DFT results

With r²SCAN, we obtain for SmMnO3 (samarium manganese oxide) (No. 62) a conduction-band density of states effective mass of 3.07 m0, an electron effective mass in the lightest direction of 0.54 m0, a heaviest principal electron mass of 6.95 m0, a splitting between the lowest and next conduction bands at the conduction band minimum of 0.96 eV, a hole DOS mass of 3.58 m0 and a mh* along the lightest direction of 1.62 m0.